First-principles data

* film of tetragonal Na$_{2}$HgO$_{2}$(001) on cubic In$_{2}$O$_{3}$(100): r²SCAN+rVV10 closest atomic contact across the interface 2.14 Å
* 2H-VSe$_{2}$, two-dimensional structure, 1L: HLE17 largest local magnetic moment (spin contribution) 1.770 μB
* PbH3SBr3 in Cm: r²SCAN+rVV10 shifted to the HSE06 gap n(589 nm) nearly ⊥ bc 2.14, refractive index for 589 nm light polarised parallel to the b-axis 2.19, n (λ = 589 nm, E at 3° to c) 2.23
* C$_{7}$H$_{7}$Cl$_{2}$CuNO in No. 2: r²SCAN+rVV10 nearest-neighbour bond length d(H–C) 1.08 Å, nearest-neighbour bond length d(C–O) 1.24 Å, nearest-neighbour bond length d(N–C) 1.33 Å, nearest-neighbour bond length d(N–Cu) 1.99 Å, nearest-neighbour bond length d(Cu–Cl) 2.23 Å